formula	space group	method	atomic volume [Å^3/atom]
LiMgCdAlO4	Pc	r²SCAN	11.8